Calculated properties

compound	space group	system	functional	result
orthorhombic CaInPd (100)	No. 62	outermost layer Ca, subsurface In	r²SCAN	outer atoms move out from slab middle (Ca) -0.20 Å
tetragonal ordered Mg0.2Hg0.8S (100)	No. 119	outermost layer MgHg4S5, subsurface MgHg4S5	r2SCAN+rVV10	outer atoms move out from slab middle (Mg) -0.41 Å; outer atoms move out from slab middle (Hg) -0.55 Å
BaSc2Si3O10	P21/m	(130) surface, ending in O over O and O	r²SCAN	outer atoms move out from slab middle (O) -0.33 Å
monoclinic Ga2O6VZn (11-1)	No. 15	outermost layer ZnO, subsurface Ga	r2SCAN+U	outer atoms move out from slab middle (O) -0.06 Å; outer atoms move out from slab middle (Zn) -0.43 Å
triclinic ordered TiGe0.25Si1.75 (110)	No. 2	outermost layer TiGe, subsurface Si	r²SCAN	outer atoms move out from slab middle (Ti) -0.21 Å; outer atoms move out from slab middle (Ge) 0.21 Å
orthorhombic CsTl (011)	No. 70	outermost layer Cs, subsurface Cs and Cs	r²SCAN	outer atoms move out from slab middle (Cs) -0.06 Å
VWMo2	Fm-3m	(111) surface, ending in half a plane of V over Mo	r²SCAN	outer atoms move out from slab middle (V) -0.35 Å
orthorhombic BaCu2P4 (133)	No. 70	outermost layer CuP2, subsurface P	r²SCAN	outer atoms move out from slab middle (Cu) -0.52 Å; outer atoms move out from slab middle (P) 0.07 Å
monoclinic KNdO8W2 (010)	No. 12	outermost layer Nd, subsurface 2 O and W	r²SCAN	outer atoms move out from slab middle (Nd) -0.54 Å
monoclinic C4H14CdCl4N2 (001)	No. 14	outermost layer H (out of HCl), subsurface Cl (out of HCl) and H	r2SCAN+rVV10	outer atoms move out from slab middle (H) -0.03 Å
orthorhombic Cs2LiO4V (110)	No. 36	outermost layer Cs, subsurface O and O	r²SCAN	outer atoms move out from slab middle (Cs) 0.01 Å
monoclinic FO2RbS (11-1)	No. 11	outermost layer O, subsurface SF	r²SCAN	outer atoms move out from slab middle (O) -0.05 Å
orthorhombic CoPW (100)	No. 62	outermost layer W, subsurface Co	r²SCAN	outer atoms move out from slab middle (W) -0.43 Å
monoclinic HfO2	P21/c	(11-1) surface, ending in O over O and O	r²SCAN	outer atoms move out from slab middle (O) 0.00 Å
monoclinic B3V (111)	No. 12	outermost layer B, subsurface B and V	r²SCAN	outer atoms move out from slab middle (B) -0.19 Å
cubic perovskite SrCoO3	Pm-3m	(210) surface, ending in half a plane of SrO over CoO2	r²SCAN	outer atoms move out from slab middle (Sr) -0.23 Å; outer atoms move out from slab middle (O) -0.20 Å
orthorhombic S3Zr (170)	No. 63	outermost layer S, subsurface S, Zr, S, S, S, S, Zr, S and Zr	r2SCAN+rVV10	outer atoms move out from slab middle (S) -0.27 Å
half-Heusler AsCdLi (100)	No. 216	outermost layer a half-occupied layer of LiCd, subsurface As	r²SCAN	outer atoms move out from slab middle (Li) -0.22 Å; outer atoms move out from slab middle (Cd) -1.28 Å
Heusler Pd2MnAl	Fm-3m	(100) surface, ending in half a plane of MnAl over 2 Pd	r²SCAN	outer atoms move out from slab middle (Al) -0.34 Å; outer atoms move out from slab middle (Mn) -0.11 Å
hexagonal AsBBa3O3 (10-13)	No. 194	outermost layer a half-occupied layer of As, subsurface BaO3	r²SCAN	outer atoms move out from slab middle (As) -0.41 Å
cubic O7V2Y2 (211)	No. 227	outermost layer a half-occupied layer of YV, subsurface 2 O	r²SCAN	outer atoms move out from slab middle (V) -0.25 Å; outer atoms move out from slab middle (Y) -0.35 Å
tetragonal AgBiF4 (100)	No. 123	outermost layer a half-occupied layer of BiF2, subsurface AgF2	r²SCAN	outer atoms move out from slab middle (Bi) -0.12 Å; outer atoms move out from slab middle (F) 0.04 Å
rhombohedral GeSb2Se4 (0001)	No. 166	outermost layer Se, subsurface Sb	r2SCAN+rVV10	outer atoms move out from slab middle (Se) -0.01 Å
monoclinic Bi2O7Ti2 (010)	No. 12	outermost layer Bi, subsurface 2 O	r²SCAN	outer atoms move out from slab middle (Bi) -0.16 Å
orthorhombic In11La5Ni6 (110)	No. 65	outermost layer a half-occupied layer of In, subsurface La and Ni	r²SCAN	outer atoms move out from slab middle (In) -0.01 Å
hexagonal AuGdSn (10-10)	No. 186	outermost layer AuSn, subsurface 2 Gd	r²SCAN	outer atoms move out from slab middle (Au) -0.21 Å; outer atoms move out from slab middle (Sn) 0.12 Å
CaSn2O5	P-1	(001) surface, ending in half a plane of Sn over O	r²SCAN	outer atoms move out from slab middle (Sn) -1.45 Å
orthorhombic Au2BaP4 (012)	No. 70	outermost layer Au, subsurface P	r²SCAN	outer atoms move out from slab middle (Au) -0.25 Å
monoclinic GeS3Sr (100)	No. 12	outermost layer Sr, subsurface 2 S	r2SCAN+rVV10	outer atoms move out from slab middle (Sr) -1.40 Å
orthorhombic BaGeSe4Zn (100)	No. 40	outermost layer a half-occupied layer of Ba, subsurface Se	r2SCAN+rVV10	outer atoms move out from slab middle (Ba) -0.53 Å
monoclinic BaZn2 (110)	No. 15	outermost layer Ba, subsurface Zn	r²SCAN	outer atoms move out from slab middle (Ba) 0.12 Å
orthorhombic AsBiSe (101)	No. 62	outermost layer Se, subsurface Bi	r2SCAN+rVV10	outer atoms move out from slab middle (Se) 0.15 Å